{"compound": "ordered Ga0.5Al0.5F2", "space_group": "P4/mmm, No. 123", "method": "r2SCAN+D4", "formation energy [eV per atom]": -3.08}
{"compound": "ordered Ta0.5Nb0.5B", "space_group": "P-6m2, No. 187", "method": "DFT-PBEsol", "formation energy [eV per atom]": -0.07}
{"compound": "SbTeTh", "space_group": "P4/nmm, No. 129", "method": "DFT-r2SCAN", "formation energy [eV per atom]": -1.22}
{"compound": "Al4As5LiZn", "space_group": "I-4, No. 82", "method": "DFT-r2SCAN", "formation energy [eV per atom]": -0.59}
{"compound": "B3LiN6Sr4", "space_group": "Im-3m, No. 229", "method": "DFT-r2SCAN", "formation energy [eV per atom]": -1.28}
{"compound": "CrFeNiCu", "space_group": "P4mm", "method": "DFT-PBEsol", "formation energy [eV per atom]": 0.13}
{"compound": "Fe2(OH)3Cl", "space_group": "R-3m", "method": "DFT-r2SCAN", "formation energy [eV per atom]": -1.15}
{"compound": "BSi2Ti4V", "space_group": "I4/mcm, No. 140", "method": "DFT-r2SCAN", "formation energy [eV per atom]": -0.69}
{"compound": "BiTh2AsN2", "space_group": "P-4m2", "method": "r2SCAN+rVV10", "formation energy [eV per atom]": -1.50}
{"compound": "AlBS4", "space_group": "C2/m, No. 12", "method": "DFT-r2SCAN", "formation energy [eV per atom]": -0.63}
{"compound": "NaLaS2", "space_group": "P2/m", "method": "DFT-r2SCAN", "formation energy [eV per atom]": -2.12}
{"compound": "AsFe3Ga", "space_group": "P-6m2, No. 187", "method": "DFT-r2SCAN", "formation energy [eV per atom]": -0.07}
{"compound": "BGdPd2Pt", "space_group": "P4mm, No. 99", "method": "DFT-r2SCAN", "formation energy [eV per atom]": -0.81}
{"compound": "Au2HgSe4Sn", "space_group": "I222, No. 23", "method": "r2SCAN+rVV10", "formation energy [eV per atom]": -0.20}
{"compound": "Li2PbPd", "space_group": "Fm-3m, No. 225", "method": "DFT-r2SCAN", "formation energy [eV per atom]": -0.39}
{"compound": "antifluorite rubidium monoxide", "space_group": "Fm-3m, No. 225", "method": "r2SCAN+rVV10", "formation energy [eV per atom]": -1.12, "experimental value": "formation enthalpy -330.1 kJ/mol (constant-enthalpy free-energy fit from 298 K)"}